{"compound": "Sc3PdZn3Ge2", "space_group": "P-62m", "method": "r2SCAN", "shortest Zn–Ge distance [Å]": 2.57, "shortest Pd–Zn distance [Å]": 2.58, "shortest Sc–Pd distance [Å]": 2.78}
{"compound": "Ru2I5Br", "space_group": "Amm2", "method": "r2SCAN+rVV10", "shortest Ru–Br distance [Å]": 2.50, "shortest Ru–I distance [Å]": 2.64}
{"compound": "LaRh2Ga2", "space_group": "I4/mmm", "method": "r2SCAN", "shortest Rh–Ga distance [Å]": 2.46, "shortest La–Rh distance [Å]": 3.32}
{"compound": "Ba6RhP2I3", "space_group": "C2/m", "method": "r2SCAN+rVV10", "shortest Ba–Rh distance [Å]": 3.09, "shortest Ba–P distance [Å]": 3.17, "shortest Ba–I distance [Å]": 3.65}
{"compound": "Tl2Dy2ZrSe6", "space_group": "C2/m", "method": "r2SCAN+rVV10", "shortest Zr–Se distance [Å]": 2.71, "shortest Dy–Se distance [Å]": 2.84, "shortest Tl–Se distance [Å]": 3.23}
{"compound": "Pb3As2Se6", "space_group": "P-3", "method": "r2SCAN+rVV10", "shortest As–Se distance [Å]": 2.41, "shortest Pb–Se distance [Å]": 3.03}
{"compound": "MgZrAu2Zn2", "space_group": "P-3m1", "method": "r2SCAN", "shortest Au–Zn distance [Å]": 2.57, "shortest Mg–Zn distance [Å]": 2.97, "shortest Zr–Au distance [Å]": 2.97}
{"compound": "Th2N2Te", "space_group": "I4/mmm", "method": "r2SCAN", "shortest Th–N distance [Å]": 2.35, "shortest Th–Te distance [Å]": 3.61}
{"compound": "CaY2Se4", "space_group": "Cmcm", "method": "r2SCAN+rVV10", "shortest Y–Se distance [Å]": 2.78, "shortest Ca–Se distance [Å]": 2.88}
{"compound": "Rb2Ni3Se4", "space_group": "Fmmm", "method": "r2SCAN+rVV10", "shortest Ni–Se distance [Å]": 2.32, "shortest Rb–Se distance [Å]": 3.51}
{"compound": "Pu2PoO6", "space_group": "P-3m1", "method": "r2SCAN", "shortest Pu–O distance [Å]": 2.32, "shortest Po–O distance [Å]": 2.35}
{"compound": "CaLa2Pt4Ga3", "space_group": "P-4m2", "method": "r2SCAN", "shortest Pt–Ga distance [Å]": 2.51, "shortest Ca–Pt distance [Å]": 2.80, "shortest La–Pt distance [Å]": 3.28}
{"compound": "Hf2Ru3Al", "space_group": "P4/mmm", "method": "r2SCAN", "shortest Ru–Al distance [Å]": 2.67, "shortest Hf–Ru distance [Å]": 2.74}
{"compound": "Mg3Pd2", "space_group": "R-3", "method": "r2SCAN", "shortest Mg–Pd distance [Å]": 2.62}
{"compound": "InGa2Al", "space_group": "Pmmm", "method": "r2SCAN", "shortest Ga–Al distance [Å]": 2.80, "shortest In–In bond length [Å]": 2.92}
{"compound": "NbPtAu", "space_group": "Cmcm", "method": "r2SCAN", "shortest Nb–Pt distance [Å]": 2.81, "shortest Au–Au bond length [Å]": 2.83}
{"compound": "CrNi14Ga", "space_group": "P4/mmm", "method": "r2SCAN", "shortest Ni–Ni bond length [Å]": 2.45, "shortest Cr–Ni distance [Å]": 2.48, "shortest Ni–Ga distance [Å]": 2.48}
{"compound": "Rb3Tm2ScTe6", "space_group": "C2/m", "method": "r2SCAN+rVV10", "shortest Sc–Te distance [Å]": 2.97, "shortest Tm–Te distance [Å]": 3.05, "shortest Rb–Te distance [Å]": 3.58}
{"compound": "BaSr3Ni2", "space_group": "C2/m", "method": "r2SCAN+rVV10", "shortest Ni–Ni bond length [Å]": 2.28, "shortest Sr–Ni distance [Å]": 2.94, "shortest Ba–Ni distance [Å]": 3.00}
{"compound": "LaAgBiO", "space_group": "P4/nmm", "method": "r2SCAN", "shortest La–O distance [Å]": 2.39, "shortest Ag–Ag bond length [Å]": 2.92, "shortest Ag–Bi distance [Å]": 2.94}
{"compound": "Zr8Sb", "space_group": "I4/mmm", "method": "r2SCAN", "shortest Zr–Sb distance [Å]": 3.15, "shortest Zr–Zr bond length [Å]": 3.15}
{"compound": "VCoGa", "space_group": "P-62m", "method": "r2SCAN", "shortest Co–Ga distance [Å]": 2.44, "shortest V–Co distance [Å]": 2.53}
{"compound": "LaSc2O4", "space_group": "Fd-3m", "method": "r2SCAN", "shortest Sc–O distance [Å]": 2.17, "shortest La–O distance [Å]": 2.29}
{"compound": "La2RuRh4B4", "space_group": "Fmmm", "method": "r2SCAN", "shortest Rh–B distance [Å]": 2.14, "shortest Ru–B distance [Å]": 2.18, "shortest La–B distance [Å]": 3.05}